Calculated properties

At the BEEF-vdW level, Hf3SnH (Pm-3m) shows a lowest q = 0 optical phonon frequency ν_opt (minus sign if imaginary) of 118.9 cm⁻¹. At the r2SCAN meta-GGA level, a (0 1 0) slab of IrTe2 (iridium telluride) (C2/m) (IrTe2-terminated, with IrTe2 beneath) shows a surface energy σ of 0.98 J m⁻². At the r2SCAN meta-GGA level, intermetallic Y3Ni2Sn7 (Cmmm) shows an unscreened intraband plasma energy of 3.50 eV, a lowest unscreened intraband plasma energy over electric-field directions of 2.70 eV, an energy of the lowest plasmon mode of 13.78 eV, a negative of the ratio of the real to the imaginary part of the permittivity at 633 nm of 0.19, a solar absorptance at zero transmittance of 37 % and a daylight transmission at 10 nm thickness of 21 %. According to r²SCAN+rVV10, YAtBr2 (C2/m) has a m*_DOS,h of 4.2 m₀, an effective density of states at the valence band edge at 300 K of 2.2e+20 cm⁻³ and an energy separation between the two highest valence bands of 0.03 eV. According to r²SCAN with spin–orbit coupling, Rb3TcH8 (I-42m) has a magnitude of the valence-band spin splitting of 0.00 meV, a spin splitting of the conduction band of 8 meV and a CB spin-splitting coefficient α of 0.10 eV Å. According to HSE06 hybrid DFT, Cs4Ho3ErSe8 (R-3m) (remark: 4f levels left out) has a computed E_g of 2.57 eV. At the PBEsol+U level, AuCrS2 (gold chromium sulfide) (R-3m) shows a highest polar LO phonon frequency of 435 cm⁻¹. According to r2SCAN meta-GGA, KTeF5 (Pbcm) has a stiffness coefficient c11 of 24.1 GPa, a stiffness coefficient c12 of 9.8 GPa, a stiffness coefficient c13 of 13.9 GPa, a stiffness coefficient c22 of 19.9 GPa, a stiffness coefficient c23 of 10.5 GPa and a stiffness coefficient c33 of 30.3 GPa. According to HSE06 hybrid DFT, K2LiCoH6 (potassium lithium cobalt hydride) (Pnnm) has a computed E_g^dir of 4.77 eV. According to r2SCAN meta-GGA, AgPF6(1 1 0) surface (Fm-3m) (terminated by 2 F, with AgPF2 beneath) has an E_CBM − E_SS (lowest unoccupied surface state) of 0.15 eV and a mean in-plane tensile surface stress of 0.3 N/m. According to r²SCAN with HSE06 band edges, ReZr deposited on a-HfO2 (remark: a learned potential made the glass; doubtful) has a hole injection barrier of 4.321 eV. According to r2SCAN meta-GGA, Ba2MgP2O8 (P21/c) has a calculated density of 4.26 g/cm³. According to r²SCAN+U, Sr4Ti4O11 (strontium titanium oxide) (Pmm2) has an occupation n_3d per Ti atom of 2.1, a centroid of the occupied Ti 3d PDOS (E_F = 0) of -5.57 eV, an occupation n_2p per O atom of 5.1 and a centroid of the occupied O 2p PDOS (E_F = 0) of -5.28 eV. According to r2SCAN meta-GGA, FeInZrSe3 (iron indium zirconium selenide) (Cmcm) has a heat of formation of -0.89 eV/atom. At the r²SCAN+D3(BJ) level, PbMg2GeAs4 (I-4) shows a mean atomic volume of 26.5 Å³ per atom. According to r2SCAN meta-GGA, intermetallic Ca4Ag3Zn (Pmm2) has a net spin moment of 0.00 μ_B/atom. According to r2SCAN meta-GGA, intermetallic Ti5VCo4 (P4/mmm) has an average QTAIM atomic volume of Ti of 10.5 Å³, an average QTAIM atomic volume of V of 16.7 Å³ and an average QTAIM atomic volume of Co of 17.0 Å³. At the r²SCAN+U level, MnLi2SiO4 (Pc) shows a bandgap pressure coefficient α_P of 23.6 meV/GPa, a computed volume deformation potential of the band gap a_V of -2.08 eV, a computed logarithmic volume derivative of the minimum direct bandgap of -2.06 eV, a relative change in magnetic moment per unit volumetric strain, (dM/M)/(dV/V) of 0.03 and a bulk modulus of elasticity of 88.0 GPa. At the HISS level, intermetallic Pt2AuIn (P4/mmm) shows a computed E_g of 0.00 eV. According to r²SCAN+rVV10, Fm-3m LiF(100) on I4/mmm SnF4(001) has an ideal work of separation (W_sep) of 0.204 J m⁻², a closest atomic contact across the interface of 2.21 angstrom and an interface dipole of 0.217 eV. According to PET-OMAD-S (machine-learned potential), Al4NAs2P (I-4) has a lowest q = 0 optical phonon frequency ν_opt (minus sign if imaginary) of 99.03 cm⁻¹. At the HSE06 hybrid DFT level, Sr4CN4 (Pnma) shows an ε_inf of 4.49, a refractive index of 2.12, a birefringence Δn of 0.091, a R (below E_g) of 0.129 and an electronic part of the polarisability (α_el) of 21.7 Å³ per formula unit. At the DFT (PBEsol) level, intermetallic Zr5Al (Cmmm) shows a mean atomic volume of 21.0 Å³ per atom. At the HSE06 with spin–orbit coupling level, BiBa4PO (I4mm) shows an intrinsic S_aa(600 K) of -21 μV/K, an intrinsic S_aa(900 K) of -32 μV/K, an intrinsic c-axis thermopower at 600 K of -308 μV/K and an intrinsic c-axis thermopower at 900 K of -248 μV/K. According to r²SCAN+U, Na4NiCo3O8 (sodium nickel cobalt oxide) (R-3m) has a site-resolved magnetic moment (Ni) of 1.24 μB. According to r2SCAN meta-GGA, Ti5V7 (P-3m1) has a calculated density of 5.36 g/cm³. According to r2SCAN meta-GGA, Ni5Pd3 (P4/mmm) has an imaginary part of the interband dielectric function at 3 eV of 10 and an imaginary part of the interband dielectric function at 5 eV of 5.0. At the r2SCAN meta-GGA level, intermetallic La2NiAgZn (P21/m) shows an intraband plasma frequency of 2.85 eV, an RMS Fermi velocity of 2.91 ×10⁵ m/s, a product of resistivity and mean free path of 19.1 ×10⁻¹⁶ Ω m², a lowest free-carrier plasma energy of 2.19 eV, a maximum plasma energy ħω_p of 3.39 eV and a ρ_0λ along the best axis of 13.7 ×10⁻¹⁶ Ω m². At the PBE0 level, monoclinic Mo2FeBi3O12 shows a spin moment per Fe atom of 3.88 μB. At the r2SCAN meta-GGA level, Tc2PuGe2C (P4/mmm) shows a Fermi-level DOS projected onto Pu 6d orbitals (per eV per Pu atom) of 0.30, a Fermi-level DOS projected onto Pu 5f orbitals (per eV per Pu atom) of 4.08, a Fermi-level DOS projected onto Tc 4d orbitals (per eV per Tc atom) of 0.65, a Fermi-level DOS projected onto Ge 4s orbitals (per eV per Ge atom) of 0.021, a Fermi-level DOS projected onto Ge 4p orbitals (per eV per Ge atom) of 0.20 and a Fermi-level DOS projected onto C 2p orbitals (per eV per C atom) of 0.16. According to r2SCAN meta-GGA, intermetallic ErMg2 (P63/mmc) has an electronic density of states at the Fermi level N(E_F) of 0.84 per eV per atom. According to derived from the RPA on the volume (on r²SCAN's orbitals), 2H-MoTe2 has a ρ_RPA of 7.57 g/cm³. Experiment gives it a density of 7.78 g/cm³ (hexagonal, powder, theoretical density from lattice constants).